Computed values

Compound; Space group; Method; Cohesive energy density (CED) by auxiliary-field QMC [eV/Å³]
BeCN2; Cmc21; derived from r2SCAN and from AFQMC on cohesion (with the RPA's size correction); 0.762